First-principles data

[r2SCAN meta-GGA] GdMoC2 (Pnma): energy above the convex hull = 31 meV atom⁻¹, atomization energy per atom = 6.52 eV atom⁻¹, total DOS at the Fermi energy = 0.32 per eV per atom, bare electronic specific heat coefficient γ = 3.00 mJ/(mol K²), density ρ = 8.68 g/cc
[r2SCAN meta-GGA] HfZrNi10 (Pmmm, No. 47): energy above the convex hull = 48 meV atom⁻¹, atomization energy per atom = 5.15 eV atom⁻¹, total DOS at the Fermi energy = 0.80 per eV per atom, bare electronic specific heat coefficient γ = 22.6 mJ/(mol K²), density ρ = 9.54 g/cc, energy of formation including the spin-orbit interaction = -0.269 eV atom⁻¹
[r2SCAN+rVV10] Tl2ScPaSe4 (P2/m, No. 10): energy above the convex hull = 68 meV atom⁻¹, atomization energy per atom = 4.60 eV atom⁻¹, total DOS at the Fermi energy = 0.42 per eV per atom, bare electronic specific heat coefficient γ = 7.92 mJ/(mol K²), density ρ = 7.58 g/cc, energy of formation including the spin-orbit interaction = -1.241 eV atom⁻¹
[r2SCAN+rVV10] Ba4Pt2I (R-3m, No. 166): energy above the convex hull = 0.0 meV atom⁻¹, atomization energy per atom = 4.27 eV atom⁻¹, total DOS at the Fermi energy = 0.45 per eV per atom, bare electronic specific heat coefficient γ = 7.42 mJ/(mol K²), density ρ = 6.23 g/cc, energy of formation including the spin-orbit interaction = -0.998 eV atom⁻¹
[r2SCAN meta-GGA] Sc2InAl (Pmmm, No. 47): energy above the convex hull = 14 meV atom⁻¹, atomization energy per atom = 4.01 eV atom⁻¹, total DOS at the Fermi energy = 0.51 per eV per atom, bare electronic specific heat coefficient γ = 4.76 mJ/(mol K²), density ρ = 4.63 g/cc
[r2SCAN meta-GGA] TaAl28 (I-43m, No. 217): energy above the convex hull = 98 meV atom⁻¹, atomization energy per atom = 3.69 eV atom⁻¹, total DOS at the Fermi energy = 0.46 per eV per atom, bare electronic specific heat coefficient γ = 31.3 mJ/(mol K²), density ρ = 3.31 g/cc, energy of formation including the spin-orbit interaction = 0.048 eV atom⁻¹
[r2SCAN meta-GGA] Au2TaAl (P4mm, No. 99): energy above the convex hull = 35 meV atom⁻¹, atomization energy per atom = 4.86 eV atom⁻¹, total DOS at the Fermi energy = 0.25 per eV per atom, bare electronic specific heat coefficient γ = 2.36 mJ/(mol K²), density ρ = 14.94 g/cc, energy of formation including the spin-orbit interaction = -0.274 eV atom⁻¹
[r2SCAN meta-GGA] Ti2Co3Si (P6_3/mmc, No. 194): energy above the convex hull = 94 meV atom⁻¹, atomization energy per atom = 5.20 eV atom⁻¹, total DOS at the Fermi energy = 0.89 per eV per atom, bare electronic specific heat coefficient γ = 12.60 mJ/(mol K²), density ρ = 6.90 g/cc
[r2SCAN meta-GGA] CaLaCu2 (P2_1/m, No. 11): energy above the convex hull = 4 meV atom⁻¹, atomization energy per atom = 3.59 eV atom⁻¹, total DOS at the Fermi energy = 0.63 per eV per atom, bare electronic specific heat coefficient γ = 5.96 mJ/(mol K²), density ρ = 5.20 g/cc
[r2SCAN meta-GGA] Ag2PbBiF8 (P-1, No. 2): energy above the convex hull = 38 meV atom⁻¹, atomization energy per atom = 3.50 eV atom⁻¹, total DOS at the Fermi energy = 0.58 per eV per atom, bare electronic specific heat coefficient γ = 16.3 mJ/(mol K²), density ρ = 7.05 g/cc, energy of formation including the spin-orbit interaction = -1.930 eV atom⁻¹
[r2SCAN meta-GGA] Fe3Rh3Pt2 (Pmmm, No. 47): energy above the convex hull = 41 meV atom⁻¹, atomization energy per atom = 5.42 eV atom⁻¹, total DOS at the Fermi energy = 0.65 per eV per atom, bare electronic specific heat coefficient γ = 12.32 mJ/(mol K²), density ρ = 13.14 g/cc, energy of formation including the spin-orbit interaction = -0.207 eV atom⁻¹
[r2SCAN meta-GGA] Hf7Co2Sn2 (Imm2, No. 44): energy above the convex hull = 111 meV atom⁻¹, atomization energy per atom = 5.78 eV atom⁻¹, total DOS at the Fermi energy = 0.80 per eV per atom, bare electronic specific heat coefficient γ = 20.7 mJ/(mol K²), density ρ = 11.9 g/cc, energy of formation including the spin-orbit interaction = -0.283 eV atom⁻¹